First-principles data

Li6Zn3(BO3)4 in P-1 was studied in r2SCAN, where its electron DOS mass m_de equals 0.58 m₀, its conduction-band effective DOS at 300 K equals 1.1e+19 cm⁻³, its CB1–CB2 separation equals 1.15 eV, its hole effective mass m_h* equals 4.3 m₀, its hole DOS effective mass equals 7.2 m₀ and its 300 K effective density of valence-band states N_V equals 4.9e+20 cm⁻³.
ABW-type LiZnPO4·H2O was studied in r2SCAN, where its refractive index n_a (E ∥ a) equals 1.562, its refractive index for light polarized along the b axis equals 1.556 and its n (E ∥ c) equals 1.584.
MnNi14Al in P4/mmm was studied in r2SCAN, where its partial DOS of Mn 3d states at E_F per eV and Mn atom equals 0.35, its partial DOS of Ni 3d states at E_F per eV and Ni atom equals 1.14 and its partial DOS of Al 3p states at E_F per eV and Al atom equals 0.25.
barium manganese tantalate in P-3m1 was studied in r2SCAN+U, where its vibrational free energy at 50 K equals 54 meV per atom, its vibrational free energy at 100 K equals 52 meV per atom, its vibrational free energy at 200 K equals 39 meV per atom, its vibrational free energy at 298 K equals 17 meV per atom, its vibrational free energy at 600 K equals -87 meV per atom and its vibrational free energy at 1000 K equals -283 meV per atom.
Within r2SCAN, SrSc2S4 in Pnma (absolute temperature 600 K) is found to have a phonon frequency at 50% of cumulative κ_lat (grain size 100 nm) of 76 cm⁻¹ and a phonon frequency at 90% of cumulative κ_lat (grain size 100 nm) of 205 cm⁻¹.
Within r2SCAN, RbIrS2 in R-3m is found to have a hole effective mass in the ab plane of 0.79 m₀ and a m_h* (∥ c) of 2.1 m₀.
CaScNi2Al4 in Amm2 was studied in r2SCAN, where its perceptual lightness L* equals 78, its color coordinate a* equals 1, its b* coordinate in CIELAB colour space equals -1 and its colour coordinate C* (CIELAB) equals 1.
Within r2SCAN, TlAg2CuF8 in I-4 is found to have an energy above the hull (EAH) of 72 meV per atom, an E_coh per atom of 3.16 eV atom⁻¹, a ρ of 6.64 g cm⁻³ and a ΔH_f (incl. SOC) of -1.585 eV atom⁻¹.